{"formula": "trigonal K2PbSnAs2", "sg": "P3m1", "xc": "GGA-PBEsol", "remark": "doubtful", "orientationally averaged electronic relative permittivity ε_r,∞": 11.80, "long-wavelength refractive index n_∞ averaged over polarisation directions": 3.435}
{"formula": "trigonal TiTa2SiC4", "sg": "P3m1", "xc": "HSEsol", "lowest optical-branch frequency at the BZ center (negative for an imaginary mode) [cm-1]": 66.09}
{"formula": "tetragonal Gd2Hf2O5S2", "sg": "I4/mmm", "case": "T = 300 K", "xc": "r²SCAN", "median phonon MFP for thermal transport [nm]": 50, "median group velocity of heat-carrying phonons [km s⁻¹]": 2.6, "median relaxation time τ of the heat carriers [ps]": 17}
{"formula": "monoclinic VPdAu", "sg": "C2/c", "xc": "r²SCAN", "computed SOC-corrected band gap [eV]": 0.00}
{"formula": "orthorhombic LiGe3P3", "sg": "Pmc2_1", "xc": "r²SCAN", "V/N [A^3/atom]": 21}
{"formula": "cubic Ba2YbSbO6 (110)", "sg": "Fm-3m", "case": "top layer 2 O, then Ba2YbSbO2", "xc": "r²SCAN", "surface relaxation Δz of the outer O atoms (relative to the slab center, outward positive) [Å]": -0.19}
{"formula": "orthorhombic La2MnN3", "sg": "Immm", "xc": "r²SCAN", "remark": "without LO-TO splitting", "highest optical phonon frequency at Γ [cm-1]": 510}
{"formula": "ZrTa5Nb4", "sg": "P4/mmm", "xc": "r²SCAN", "ε′(633 nm)": -5.1, "Im(ε) at 633 nm": 11}